DFT results

compound  space group  method  total spin moment per formula unit [μB]
CoPd  P-3m1  GGA-PBEsol  2.13
AgCrF3  C2/c  r²SCAN+U  0.00